Crystal & Symmetry & Method & Result \\
\hline
La3NpO7 & P-1 & r²SCAN+U & heat of formation -3.72 eV atom⁻¹ \\
trigonal LiScSeS & P3m1, trigonal & r2SCAN & net spin moment 0.00 Bohr magnetons per atom \\